Calculated properties

Ir5CuS8 (space group F-43m) by r2SCAN => reflectance at a wavelength of 450 nm 40 %, reflectance at a wavelength of 550 nm 33 %, reflectance at a wavelength of 633 nm 35 %, reflectance at a wavelength of 650 nm 35 %
Ga3ScY (space group Cmcm) by r2SCAN => reflectance at a wavelength of 450 nm 39 %, reflectance at a wavelength of 550 nm 45 %, reflectance at a wavelength of 633 nm 53 %, reflectance at a wavelength of 650 nm 54 %
Ga2Ir2Sr (space group P4/nmm) by r2SCAN => reflectance at a wavelength of 450 nm 56 %, reflectance at a wavelength of 550 nm 59 %, reflectance at a wavelength of 633 nm 58 %, reflectance at a wavelength of 650 nm 58 %
Sn3GaRh4La2 (space group P-4m2) by r2SCAN => reflectance at a wavelength of 450 nm 49 %, reflectance at a wavelength of 550 nm 50 %, reflectance at a wavelength of 633 nm 48 %, reflectance at a wavelength of 650 nm 48 %
NiZrAs (space group Pnma) by r2SCAN => reflectance at a wavelength of 450 nm 47 %, reflectance at a wavelength of 550 nm 48 %, reflectance at a wavelength of 633 nm 49 %, reflectance at a wavelength of 650 nm 50 %
ZrAl (space group P4/mmm) by r2SCAN => reflectance at a wavelength of 450 nm 47 %, reflectance at a wavelength of 550 nm 47 %, reflectance at a wavelength of 633 nm 49 %, reflectance at a wavelength of 650 nm 50 %
Y2Pd4Ga3Al (space group P-4m2) by r2SCAN => reflectance at a wavelength of 450 nm 39 %, reflectance at a wavelength of 550 nm 55 %, reflectance at a wavelength of 633 nm 68 %, reflectance at a wavelength of 650 nm 69 %
Ag2Mg (space group Cmcm) by r2SCAN => reflectance at a wavelength of 450 nm 65 %, reflectance at a wavelength of 550 nm 79 %, reflectance at a wavelength of 633 nm 87 %, reflectance at a wavelength of 650 nm 88 %